Computed values

zircon-type ScPO4 (I41/amd, No. 141) by r²SCAN → vibrational entropy (50 K) 1.8 J/(mol K), vibrational entropy (100 K) 13.8 J/(mol K), vibrational entropy (200 K) 49.2 J/(mol K), vibrational entropy (298 K) 82.8 J/(mol K), vibrational entropy (600 K) 162.6 J/(mol K), vibrational entropy (1000 K) 232.2 J/(mol K)
LuGa2 (Imma, No. 74) by r²SCAN → energy above hull 0.0 meV/atom, cohesive energy 3.97 eV/atom, states at Fermi level 0.43 per eV per atom, unenhanced Sommerfeld coefficient 3.03 mJ/(mol K²), density 9.18 g/cm³
Lu2(CN2)3 (R-3c, No. 167) by r²SCAN → vibrational entropy (50 K) 20 J/(mol K), vibrational entropy (100 K) 63 J/(mol K), vibrational entropy (200 K) 143 J/(mol K), vibrational entropy (298 K) 208 J/(mol K), vibrational entropy (600 K) 351 J/(mol K), vibrational entropy (1000 K) 472 J/(mol K)
Pb2CdO2Br2 (C2/m, No. 12) by r2SCAN+rVV10 → vibrational entropy (50 K) 53.2 J/(mol K), vibrational entropy (100 K) 120.4 J/(mol K), vibrational entropy (200 K) 212.1 J/(mol K), vibrational entropy (298 K) 273.7 J/(mol K), vibrational entropy (600 K) 390.6 J/(mol K), vibrational entropy (1000 K) 478.1 J/(mol K)
Pt2Cu3Au3 (Immm, No. 71) by r²SCAN → energy above hull 56 meV/atom, cohesive energy 4.22 eV/atom, states at Fermi level 0.41 per eV per atom, unenhanced Sommerfeld coefficient 7.76 mJ/(mol K²), density 16.42 g/cm³, formation energy with spin-orbit coupling -0.063 eV/atom
LaPdAs (P63/mmc) by r²SCAN → vibrational entropy (50 K) 18.9 J/(mol K), vibrational entropy (100 K) 51.6 J/(mol K), vibrational entropy (200 K) 96.6 J/(mol K), vibrational entropy (298 K) 125.1 J/(mol K), vibrational entropy (600 K) 176.7 J/(mol K), vibrational entropy (1000 K) 214.5 J/(mol K)
Zr2RuVN4 (P3m1), on the lattice of Zr2NbVN4 by PBEsol+DMFT → electronic heat capacity coefficient γ 19.040 mJ/(mol K²)
La2Ir3Si (R-3m, No. 166) by r²SCAN → energy above hull 109 meV/atom, cohesive energy 6.52 eV/atom, states at Fermi level 0.54 per eV per atom, unenhanced Sommerfeld coefficient 7.68 mJ/(mol K²), density 13.06 g/cm³, formation energy with spin-orbit coupling -0.855 eV/atom
Sc3MnC4 (Immm, No. 71), double counting: fixed, bands: pbesol, kelvin: 600 by PBEsol+DMFT at 600 K with a fixed double counting → magnetic ions' share of the states at the poorer edge of the gap by DMFT, taken as 0 if there is no gap or a wide band sets it 0.00 %, electronic heat capacity coefficient by DMFT 29.6 mJ/(mol K²)
Ta2V4Ge3C3 (C2/c, No. 15) by r²SCAN → energy above hull 10 meV/atom, cohesive energy 6.29 eV/atom, states at Fermi level 0.50 per eV per atom, unenhanced Sommerfeld coefficient 14.0 mJ/(mol K²), density 9.04 g/cm³, formation energy with spin-orbit coupling -0.530 eV/atom
PtNi2Cu3 (R-3m) by PBEsol+DMFT → electronic heat capacity coefficient γ 29.544 mJ/(mol K²)
OsPtP4 (P21, No. 4), element: Pt by harmonic phonons in HSE06 (as a correction to r2SCAN's) → ratio of the lowest phonon gap's upper edge to its lower (1 if there is no gap) by HSE06 1.16, zero-point energy by HSE06 57.3 meV per atom, vibrational entropy at 298 K by HSE06 122.4 J/(mol K), harmonic heat capacity at 298 K by HSE06 122.4 J/(mol K), mean frequency of Pt's vibrations by HSE06 154 cm⁻¹, mean force constant of Pt by HSE06 316 N/m
TaNiSe3 (P21/m, No. 11) by r2SCAN+rVV10 → energy above hull 106 meV/atom, cohesive energy 4.91 eV/atom, states at Fermi level 0.40 per eV per atom, unenhanced Sommerfeld coefficient 4.75 mJ/(mol K²), density 7.37 g/cm³, formation energy with spin-orbit coupling -0.633 eV/atom
Ba3Ga4 (Immm, No. 71) by r²SCAN → energy above hull 31 meV/atom, cohesive energy 2.99 eV/atom, states at Fermi level 0.82 per eV per atom, unenhanced Sommerfeld coefficient 13.58 mJ/(mol K²), density 5.01 g/cm³
Ba4SrGaAl5 (P-6m2, No. 187) by r²SCAN → energy above hull 20 meV/atom, cohesive energy 3.11 eV/atom, states at Fermi level 0.50 per eV per atom, unenhanced Sommerfeld coefficient 13.0 mJ/(mol K²), density 4.05 g/cm³
L10 NbIr, (100) in-plane biaxial strain of -2.4% by PBEsol+DMFT → electronic heat capacity coefficient γ 4.042 mJ/(mol K²)
SnZrMoS6 (P3m1) by PBEsol+DMFT → electronic heat capacity coefficient γ 9.270 mJ/(mol K²)
Ba6Sc2Al4O15 (P2/c, No. 13) by r²SCAN → isochoric heat capacity (50 K) 111 J/(mol K), isochoric heat capacity (100 K) 256 J/(mol K), isochoric heat capacity (200 K) 435 J/(mol K), isochoric heat capacity (298 K) 526 J/(mol K), isochoric heat capacity (600 K) 626 J/(mol K), isochoric heat capacity (1000 K) 656 J/(mol K)
Y2Pd3Al5 (Ibam) by r²SCAN → energy above hull 42 meV/atom, cohesive energy 4.68 eV/atom, states at Fermi level 0.39 per eV per atom, unenhanced Sommerfeld coefficient 9.1 mJ/(mol K²), density 5.70 g/cm³
PtAu3Ga2 (Cmc21) by r²SCAN → energy above hull 60 meV/atom, cohesive energy 3.86 eV/atom, states at Fermi level 0.26 per eV per atom, unenhanced Sommerfeld coefficient 3.72 mJ/(mol K²), density 15.14 g/cm³, formation energy with spin-orbit coupling -0.252 eV/atom
VSn2PtS8 (P2/m), -3.6% uniaxial strain along [100], other dimensions held by PBEsol+DMFT → electronic heat capacity coefficient γ 25.86 mJ/(mol K²)
HfGe2O6 (C2/c, No. 15) by r2SCAN, harmonic, at constant volume → harmonic heat capacity at 298 K by r2SCAN 162.0 J/(mol K)
CoPtGeSi (Pmc21, No. 26) by PBEsol+DMFT → electronic heat capacity coefficient γ 2.640 mJ/(mol K²)
Hf5Zn4Al (P4/mmm, No. 123) by r²SCAN → energy above hull 55 meV/atom, cohesive energy 4.37 eV/atom, states at Fermi level 0.36 per eV per atom, unenhanced Sommerfeld coefficient 8.5 mJ/(mol K²), density 11 g/cm³, formation energy with spin-orbit coupling -0.244 eV/atom
Rh2Pt8Ag (C2/m) by r²SCAN → energy above hull 33 meV/atom, cohesive energy 5.38 eV/atom, states at Fermi level 1.26 per eV per atom, unenhanced Sommerfeld coefficient 32.7 mJ/(mol K²), density 18.61 g/cm³, formation energy with spin-orbit coupling 0.003 eV/atom
KCu(CO3)F (Pmc21, No. 26) by r²SCAN → vibrational entropy (50 K) 13.3 J/(mol K), vibrational entropy (100 K) 46.2 J/(mol K), vibrational entropy (200 K) 107.1 J/(mol K), vibrational entropy (298 K) 152.6 J/(mol K), vibrational entropy (600 K) 249.9 J/(mol K), vibrational entropy (1000 K) 331.1 J/(mol K)
LaYFe2C4 (P1, No. 1), superlattice period 1 + 1 by PBEsol+DMFT → electronic heat capacity coefficient γ 20.736 mJ/(mol K²)
NiZnSi (Pmmm) by PBEsol+DMFT → electronic heat capacity coefficient γ 2.934 mJ/(mol K²)
CaMgAgZn (F-43m, No. 216) by r²SCAN → energy above hull 78 meV/atom, cohesive energy 2.23 eV/atom, states at Fermi level 0.50 per eV per atom, unenhanced Sommerfeld coefficient 4.72 mJ/(mol K²), density 4.65 g/cm³
CuSn with 2/10 of the Sn sublattice occupied by Pb by r²SCAN → volume change on forming from the elements -4.25 %, heat of formation -0.00859 eV/atom, energy above competing phases 0.033 eV/atom
Sc9Co4Ga2Si (P4/mmm, No. 123) by r2SCAN, harmonic, at constant volume → harmonic heat capacity at 298 K by r2SCAN 373 J/(mol K)
Ca7Si16O39 (R3) by r2SCAN, harmonic, at constant volume → harmonic heat capacity at 298 K by r2SCAN 992 J/(mol K)